{"compound": "Ti3Ru6AlSi2", "space_group": "C2/m", "method": "DFT (r2SCAN)", "bulk modulus [GPa]": 252}
{"compound": "MgPtAsO₆", "space_group": "#163", "method": "DFT (r2SCAN)", "states at Fermi level with spin-orbit coupling [per eV per atom]": 0.48}
{"compound": "C₈H₈FNO₂", "space_group": "#14", "method": "r²SCAN+rVV10", "nearest neighbours (H–N) [Å]": 1.04, "nearest neighbours (C–H) [Å]": 1.08, "nearest neighbours (C–O) [Å]": 1.25, "nearest neighbours (C–F) [Å]": 1.35, "nearest neighbours (C–C) [Å]": 1.38}
{"compound": "Pd2Ag2Zn", "space_group": "I4/mmm", "method": "DFT (r2SCAN)", "density [g/cm³]": 10.60, "energy above competing phases [meV/atom]": -2, "cohesive energy [eV/atom]": 3.39, "states at Fermi level [per eV per atom]": 0.24}